DFT results

Compound; Space group; Method; Result
tetragonal HfZrAl2; P4/mmm; DFT-r2SCAN; "unit cell volume 75.60 Å³; number of formula units Z 1; volume per atom 18.90 Å³"
rhombohedral HfSSe; R3m; DFT-PBE; unit cell volume (hexagonal axes, 36 atoms) 891.5 Å³
monoclinic Rb2YSbTe4; P2/m; DFT-r2SCAN; "unit cell volume (8 atoms) 302.1 Å³; volume per atom 37.76 Å³"
trigonal HfSeTe; P3m1; rev-vdW-DF2; unit cell volume (Z = 1) 84.26 Å³
trigonal GeSb2O6; P312; r2SCAN+rVV10; "unit cell volume 110.2 Å³; number of atoms in the cell 9; volume per atom 12.24 Å³"
YPd4AuHg; Cmmm; DFT-r2SCAN; "unit cell volume 488.9 Å³; number of atoms in the cell 28"
rhombohedral IrF3 (iridium trifluoride); R-3c; DFT (LDA); unit cell volume (hexagonal axes, Z = 6) 267.0 Å³
Tl2CuBr4; P4/mmm; DFT-r2SCAN; "unit cell volume (Z = 1) 243.7 Å³; volume per atom 34.82 Å³"
MgZn3Se4; P-43m; DFT-r2SCAN; "unit cell volume 188.0 Å³; number of atoms in the cell 8"
tetragonal HfSi5N8; I-4; vdW-DF3-opt2; "unit cell volume 297.0 Å³; number of formula units Z 2; volume per atom 10.61 Å³"
trigonal Ba3Sn2RuO9; P-3m1; SevenNet-0 (machine-learned potential); "unit cell volume 216.1 Å³; number of formula units Z 1; volume per atom 14.41 Å³"
tetragonal Pb3HfTi2O9; P4mm; DFT-PBEsol; "unit cell volume (15 atoms) 195.4 Å³; volume per atom 13.03 Å³"
rhombohedral Pd3Mg; R-3m; DFT-HSE06; "unit cell volume (hexagonal axes, Z = 3) 183.5 Å³; volume per atom 15.29 Å³"
orthorhombic SrCuOS; Pmmm; revPBE; "unit cell volume 76.55 Å³; number of atoms in the cell 4"
triclinic C16H17AlBrNS; P-1; r2SCAN+rVV10; unit cell volume (Z = 2) 763.7 Å³
monoclinic Zr2Ti2NbN5; C2/m; rev-vdW-DF2; "unit cell volume 217.4 Å³; number of formula units Z 2; volume per atom 10.87 Å³"
orthorhombic NiAuSn8; C222; DFT-PBE; "unit cell volume (20 atoms) 507.1 Å³; volume per atom 25.35 Å³"
Ag3TaSb2O9; P-3m1; DFT (LDA); "unit cell volume (Z = 1) 177.3 Å³; volume per atom 11.82 Å³"
triclinic Cu3Mn2O3F3; P1; DFT-r2SCAN; unit cell volume (Z = 1) 132.2 Å³
johannsenite (CaMnSi2O6); -; DFT-r2SCAN; "unit cell volume (40 atoms) 460.8 Å³; volume per atom 11.52 Å³"
triclinic Cu4Al4Te3SeS4; P1; DFT-r2SCAN; "unit cell volume 350.4 Å³; number of formula units Z 1"
triclinic PtMoO4; P-1; DFT-r2SCAN; "unit cell volume (Z = 4) 262.3 Å³; volume per atom 10.93 Å³"
Hf2NbFe5B2; P4/mbm; DFT-r2SCAN; unit cell volume (20 atoms) 235.6 Å³
monoclinic Sn2MnTe4; C2/m; DFT-PBEsol; "unit cell volume 404.5 Å³; number of formula units Z 2"
hexagonal ordered Ta0.5Nb0.5C; P-6m2; MACE-MPA-0 (machine-learned potential); unit cell volume (4 atoms) 52.24 Å³
tetragonal MoMnNi2; I4/mmm; MACE-MPA-0 (machine-learned potential); unit cell volume (8 atoms) 97.98 Å³
hexagonal Sc3Ni2CuAl3; P-62m; DFT-r2SCAN; "unit cell volume 143.5 Å³; number of formula units Z 1"
hexagonal PdPt2B2; P6_3/mmc; DFT-r2SCAN; unit cell volume (Z = 2) 123.2 Å³
monoclinic ordered Sb2Se1.5Te1.5; C2/m; PET-OMAD-S (machine-learned potential); "unit cell volume 585.2 Å³; number of atoms in the cell 20"
orthorhombic Cu2NiS3; Imm2; DFT-r2SCAN; "unit cell volume (12 atoms) 203.3 Å³; volume per atom 16.94 Å³"
tetragonal ordered In0.8Ga0.2As; I-4; DFT-PBEsol; unit cell volume (20 atoms) 539.9 Å³
B2 MgLa; -; optB88-vdW; "unit cell volume (Z = 1) 61.44 Å³; volume per atom 30.72 Å³"